{"formula": "MnTiO₄", "sg": "Cmmm, orthorhombic", "xc": "hybrid DFT (HSE06)", "total spin moment [μB per formula unit]": 0.00}
{"formula": "Zr₁₆PtAs₁₅", "sg": "Im3̄m, cubic", "xc": "DFT (r2SCAN)", "total moment μ_tot [μB per formula unit]": 0.00}
{"formula": "CoRhIn₂O₈", "sg": "P1̄, triclinic", "xc": "HISS", "remark": "another spin order may be lower", "net magnetisation per formula unit [μ_B]": 4.00}
{"formula": "BiXeBr3", "sg": "Cmc21", "xc": "DFT (r2SCAN)", "net magnetic moment [μB/formula unit]": 0.00}
{"formula": "Sr₃SnO₄", "sg": "P2₁/m, monoclinic", "xc": "DFT (r2SCAN)", "magnetic moment per formula unit [μB]": 0.00}
{"formula": "LaZrSbO₆", "sg": "P6₃22, hexagonal", "xc": "DFT (r2SCAN)", "total magnetic moment [μB per formula unit]": 0.00}
{"formula": "MgZn₃Te₄", "sg": "I4̄2m, tetragonal", "xc": "r2SCAN+rVV10", "total spin moment [μB/formula unit]": 0.00}
{"formula": "Zr₁₀Sb₇", "sg": "P3̄1m, trigonal", "xc": "DFT (r2SCAN)", "total spin moment [μB per formula unit]": 0.00}
{"formula": "SrSbF₅", "sg": "Pbcm, orthorhombic", "xc": "r2SCAN+rVV10", "net magnetic moment [μB per formula unit]": 0.00}
{"formula": "InSn", "sg": "P4/mmm, tetragonal", "xc": "r2SCAN+rVV10", "magnetic moment [μB per formula unit]": 0.00}
{"formula": "Sr₄Ir₆O₁₉", "sg": "I23, cubic", "xc": "DFT (r2SCAN)", "net magnetic moment [μB/formula unit]": 0.00}
{"formula": "LaCo2PtAl5", "sg": "I4mm", "xc": "DFT (r2SCAN)", "total magnetic moment [μB per formula unit]": 0.00}
{"formula": "Cs2Cu2SnS4", "sg": "C222", "xc": "HSEsol", "net magnetic moment [μB per formula unit]": 0.00}
{"formula": "Mn₂CoIn", "sg": "P4mm, tetragonal", "xc": "DFT (LDA)", "remark": "another spin order may be lower", "total magnetic moment [μB/formula unit]": 7.38}
{"formula": "GeSi₄P₅", "sg": "P4₂/m, tetragonal", "xc": "DFT (r2SCAN)", "magnetic moment [μB/formula unit]": 0.00}
{"formula": "NbCoNiSi₂", "sg": "F222, orthorhombic", "xc": "rMS-RPBEl", "remark": "another spin order may be lower", "total magnetic moment [μB/formula unit]": 0.81}
{"formula": "defect chalcopyrite mercury gallium selenide", "xc": "HSEsol", "total magnetic moment per formula unit [μB]": 0.00}
{"formula": "Mn2Fe5Co3", "sg": "P2/m", "xc": "DFT (r2SCAN)", "remark": "another spin order may be lower", "total magnetic moment [μB/formula unit]": 23.73}
{"formula": "CuCrO₂ (cuprous chromite)", "sg": "Cmcm, orthorhombic", "xc": "vdW-DF-cx+U", "net moment [μB/formula unit]": 0.00}
{"formula": "ErIrSi3", "sg": "I4mm", "xc": "PBEsol+SOC", "remark": "other calculations of this phase find no net moment", "magnetic moment [μB per formula unit]": 2.38}
{"formula": "CuSbSe₂ (copper antimony diselenide)", "sg": "Pm, monoclinic", "xc": "r2SCAN+rVV10", "net moment [μB/formula unit]": 0.00}
{"formula": "RhAuSn₂", "sg": "P3̄m1, trigonal", "xc": "DFT (r2SCAN)", "total spin moment [μB/formula unit]": 0.00}
{"formula": "YNb₃C₃", "sg": "C2/m, monoclinic", "xc": "DFT (r2SCAN)", "net magnetic moment [μB per formula unit]": 0.00}
{"formula": "CdMnSeTe", "sg": "P3m1", "xc": "DFT-PBEsol", "remark": "another spin order may be lower", "total spin moment per formula unit [μB]": 5.00}